{"formula": "CuFe2(P2O7)2", "sg": "P21/c", "xc": "HSE", "high-frequency dielectric constant ε∞": 2.96, "refractive index": 1.72, "refractive index anisotropy (Δn)": 0.016, "normal-incidence reflectance below the band gap": 0.070, "electronic polarizability [Å³ per formula unit]": 25.3}